According to vdW-DF3-opt2, a neutral interstitial nitrogen atom in ordered PdGa0.25Al0.75 in #146 (32-site supercell) has a near-Fermi-level density of states (DOS, window half-width ≈ 0.4 eV) of 0.238 states/eV per atom.
At the MACE-MPA-0 (machine-learned potential) level, PbGe8Si3 in P3m1 (+1.5% shear strain between [1-100] and [11-20]) shows a lowest zone-centre optic mode frequency (negative when imaginary) of 33.14 1/cm.
According to HSE06, O4PtRb4 in #87 has a theoretical band gap of 0.93 eV.
At the r²SCAN+rVV10 level, Fd-3m Lu2Sn2O7(110) on F-43m AlSb(110) shows an interfacial work of separation of 1.16 J/m2, a closest atomic contact across the interface of 1.78 Å and an interface dipole potential of -0.70 eV.
According to r²SCAN, the (0001) surface of BaCaSc6Au8Ge8 in P3 has a specific surface energy of 0.76 J/m2.
At the r²SCANh level, Mg2CdSn3O6 in Cm (+2.25% shear strain between [100] and [010]) shows a theoretical band gap of 2.55 eV.
According to r²SCAN, Al2C3Nb5 in #166 has a bulk modulus B of 201 GPa.
According to r²SCAN, Ag3PdF6 in Fmmm has an electron effective mass m_n* (density of states) of 2.9 mₑ, an effective density of states in the conduction band at room temperature of 1.2e+20 cm^-3, an energy of the next same-spin conduction band above the lowest conduction band of 0.70 eV, a hole effective mass of 6.8 mₑ, a density-of-states mass m_d* for holes of 7.4 mₑ and an effective valence band density of states (300 K) of 5e+20 cm^-3.
At the r²SCAN level, CaGaGe3 in #11 shows a mean imaginary part of the interband dielectric function from 800 to 2500 nm of 9.4.
According to HSE06, Ag2BiCs4P in #38 has an a-axis length of 6.849 Å, a b-axis lattice constant of 11.48 Å, a c-axis lattice parameter of 8.261 Å, a density of 5.047 g/cc and an average nearest-neighbor distance ⟨d_NN⟩ of 3.140 Å.
According to r²SCAN+rVV10, a (110) slab of Ba4GeS8Si in #26 (terminated by 2 Ba, with S beneath, from the bulk band edges) has a surface ionization energy of 4.94 eV.
According to r²SCAN+rVV10, a-(La2O3)0.333(SrO)0.667 (remark: a learned potential made the glass; this method failed its lab check; its conductivities tend to be low) has a κ_AF(300 K) of 0.672 W/mK and a coefficient of thermal diffusivity at room temperature of 0.349 mm²/s.
At the GGA-PBEsol level, ordered In0.6Ga0.4N in #44 shows a bulk modulus B of 153 GPa.
According to HSE06 with spin–orbit coupling, electrons in SrSn2F6 in C2/c has a maximum power factor divided by relaxation time at room temperature of 16 ×10¹⁰ W/(m K² s), a maximum power factor divided by relaxation time at 600 K of 33 ×10¹⁰ W/(m K² s) and a maximum power factor divided by relaxation time at 900 K of 41 ×10¹⁰ W/(m K² s).
According to r²SCAN, MoRh3V2 in #123 has a shear elastic modulus of 117 GPa, an elastic modulus of 305 GPa, a Poisson coefficient of 0.31, a density of 10.2 g/cc, a bulk modulus under hydrostatic loading of 266 GPa and a universal elastic anisotropy index of 0.88.
According to r²SCAN, neutral antisite scandium on the iridium sublattice in Al3IrSc4 in #47 (32-site supercell) has an average displacement of first-nearest-neighbor atoms away from the defect site of 0.036 Å and a largest host-atom relaxation distance of 0.141 Å.